Calculated properties

Compound; Symmetry; Theory; Result
Mg2RhGa3; P6_3/mmc; DFT (r2SCAN); "plasma frequency ω_p 5.27 eV; square root of the mean-square Fermi velocity 7.07 ×10⁵ m/s; bulk resistivity × electron mean free path 13.5 ×10⁻¹⁶ Ω m²; minimum plasma energy ħω_p 5.07 eV; plasma frequency along the direction where it is highest 5.65 eV; product of resistivity and electron mean free path along the most favourable axis 11.9 ×10⁻¹⁶ Ω m²"
PdVTe2; Pmna; r2SCAN+rVV10; theoretical energy band gap 0.00 eV
SrMg2FeH8; P-3m1; r2SCAN shifted to the HSE06 gap; "n_∞ 1.94; high-frequency dielectric constant 3.76; real refractive index (589 nm) 1.98; optical birefringence (λ → ∞) 0.022; 589 nm birefringence 0.022; V-number 31"
Ti4WC4N; R-3m; DFT (r2SCAN); "Fermi-level density of states g(E_F) in the presence of SOC 0.33 per eV per atom; atomization energy per atom with SOC 7.14 eV atom⁻¹"